Simulation summary

With DFT (r2SCAN), we obtain for Sr2Ni3PdSn4 (space group P-4m2) an average Bader volume per Sr atom of 18.8 Å^3, an average Bader volume per Ni atom of 18.2 Å^3, an average Bader volume per Pd atom of 22.4 Å^3 and an average Bader volume per Sn atom of 24.7 Å^3.
With r²SCAN+rVV10, we obtain for the Pnma SrHfO<sub>3</sub>(001)/Pm-3m FeCo(110) interface (remark: an idealized interface; this method failed its lab check) a frozen-ion A/C of the interface of -1.0 m²/F and a ΔEOT (frozen ions) of -0.3 Å.
Calculations on the Co-Ni-Pd compound Co<sub>2</sub>Ni<sub>8</sub>Pd (space group C2/m) with r²SCAN + spin-orbit coupling yield an orbital moment μ<sub>L</sub> of Co with magnetisation parallel to [304] of 0.079 μ_B.
Calculations on Ba3Sr6Mg6Cu6As4P8 (space group C2/m) with hybrid DFT (HSE06) yield a calculated minimum direct energy gap of 1.38 eV, a calculated energy gap including spin-orbit interaction of 0.58 eV and a formation energy with respect to competing phases of 8 meV per atom.
Calculations on electrons in sodium niobium selenide (NaNbSe<sub>2</sub>) (space group P6<sub>3</sub>/mmc) with r²SCAN + spin-orbit coupling (remark: The undoped crystal's own electrons and holes change the coefficient by 10 μV/K or more up to 10¹⁸ per cm³ at 600 K and up to 10¹⁹ at 900 K, and the second set's often at heavier doping and lower temperature too. Those values hang on the gap, and on giving electrons and holes the same relaxation time. r2SCAN usually makes a gap too narrow. HSE06 gives these bands a gap of 0.97 eV) yield a thermopower at 600 K for a doping level of 1e+18 cm⁻³ of -664 uV/K, a thermopower at 600 K for a doping level of 1e+19 cm⁻³ of -491 uV/K, a thermopower at 600 K for a doping level of 1e+20 cm⁻³ of -296 uV/K and a thermopower at 600 K for a doping level of 1e+21 cm⁻³ of -120 uV/K.
With hybrid DFT (HSE06), we obtain for Ba2CoRuO6 (space group C2/m) a largest absolute integrated magnetization in any Co atomic sphere of 3.00 μ_B, a largest absolute integrated magnetization in any Ru atomic sphere of 1.54 μ_B and a largest absolute integrated magnetization in any O atomic sphere of 0.26 μ_B.
Calculations on lutetium nickel oxide (LuNi<sub>2</sub>O<sub>4</sub>) (space group Fd-3m) with DFT (r2SCAN) yield a shortest Ni–O distance of 2.02 Å and a shortest Lu–O distance of 2.08 Å.
With r²SCAN+rVV10, we obtain for the Pnma SrHfO<sub>3</sub>(010)/I4/mmm Ba<sub>2</sub>SnO<sub>4</sub>(001) interface an ideal work of separation (W<sub>sep</sub>) of 2.72 J m-2, a minimum atom–atom distance between film and substrate of 2.10 Å and an interface dipole barrier of 1.82 eV.
Calculations on the (001) surface plane of hafnium niobium nitride (HfNbN) (space group P4/nmm) (slab: large) with RPBE yield an E<sub>ad</sub> of H using RPBE of -0.585 eV.
Calculations on RbSb<sub>2</sub>Se<sub>4</sub> (space group P-1) with r²SCAN + spin-orbit coupling (remark: The undoped crystal's own electrons and holes change the coefficient by 10 μV/K or more up to 10¹⁸ per cm³ at 900 K, and the second set's often at heavier doping and lower temperature too. Those values hang on the gap, and on giving electrons and holes the same relaxation time. r2SCAN usually makes a gap too narrow. HSE06 gives these bands a gap of 1.56 eV) yield a Seebeck coefficient along the maximum-conductivity direction at zero doping and T = 600 K of -326 uV/K, a Seebeck coefficient along the maximum-conductivity direction at zero doping and T = 900 K of -211 uV/K, a Seebeck coefficient S of the undoped material at 600 K along the axis of second-highest conductivity of 306 uV/K and a Seebeck coefficient S of the undoped material at 900 K along the axis of second-highest conductivity of 128 uV/K.
With DFT (r2SCAN), we obtain for CuBiSrOSe<sub>2</sub> (space group P2<sub>1</sub>/m) (calculated at 300 K) a phonon thermal conductivity in the a direction inside one 100 nm grain of 0.73 W m⁻¹ K⁻¹, a single-grain lattice thermal conductivity κ<sub>l</sub> (b axis, 100 nm grain) of 1.2 W m⁻¹ K⁻¹ and a lattice thermal conductivity κ<sub>L</sub> of an individual 100 nm crystallite along the c axis of 0.57 W m⁻¹ K⁻¹.
With r²SCAN+U, we obtain for sodium cobalt gallium fluoride (NaCoGaF<sub>6</sub>) (space group P-31c) an E<sub>VBM</sub> − E<sub>VBM</sub>(opposite spin) of 0.88 eV and a fully spin-polarised energy range at the bottom of the conduction band of 0.45 eV.